HSEsol run on sodium lithium aluminum selenide (NaLiAl2Se4) (Amm2, No. 38) finished: ΔHf = -1.2 eV per atom
r2SCAN meta-GGA run on Li2AgPb intermetallic (F-43m, No. 216) finished: ΔHf = -0.3 eV per atom